Computed values

When SnAl$_{2}$Sr$_{3}$Ge (Imm2) is calculated with HSE06, the compression modulus is 41 GPa.
We ran HSE06 on the (010) surface of Cu$_{8}$Sr$_{16}$O$_{23}$ (P$\bar{1}$) (O (out of SrO) termination above Cu, Sr (out of SrO), O (out of SrO), O, Sr, O, Sr (out of SrO) and Cu, from the bulk band edges) and found that its surface ionisation energy is 4.97 eV.
We ran r²SCAN on AlZn$_{3}$Ca$_{4}$ (R$\bar{3}$m) and found that its PDOS(E$_{F}$) of calcium 3d orbitals per eV per atom of Ca is 0.62, its PDOS(E$_{F}$) of zinc 3d orbitals per eV per atom of Zn is 0.006 and its PDOS(E$_{F}$) of aluminum 3p orbitals per eV per atom of Al is 0.64.
We ran G₀W₀@r2SCAN on CaIn2Se4 (R-3m) and found that its computed direct–fundamental quasiparticle gap difference (G₀W₀, electron–hole interaction neglected) is 0.00 eV.